glassy Ta–Ga–Ba–O (21.6 at.% Ta, 6.1 at.% Ga, 4.5 at.% Ba and 67.7 at.% O) by r²SCAN+rVV10 (remark: a learned potential made the glass) -> phonon contribution to the entropy at 300 K 2.57 k_B per atom, zero-point energy 69.4 meV atom⁻¹
LaNiGe in I41md by DFT (r2SCAN) -> E_hull 0.0 meV atom⁻¹, atomisation energy per atom 4.92 eV atom⁻¹, electronic density of states at the Fermi level N(EF) 0.75 per eV per atom, bare linear specific-heat coefficient γb 5.31 mJ/(mol K²), ρ 7.08 g/cm³
Sc2GaN3 in P21/m by DFT (PBEsol) -> frequency of the lowest Γ-point optical mode (negative values denote imaginary frequencies) 97.46 cm⁻¹, orientation-averaged linear thermal expansion coefficient αL(300 K) 9.960 ppm/°C, heat-capacity-weighted average of the mode Grüneisen parameters at 300 K 2.095, Cp(300 K) 118.38 J/(mol K), entropy at 298.15 K 108.00 J/(mol K)
CrVO4-type FePO4 by r²SCAN, quasi-harmonic to first order, at constant pressure, with the electrons' part, if any -> r2SCAN-calculated heat capacity Cp at 300 K 99.6 J/(mol K)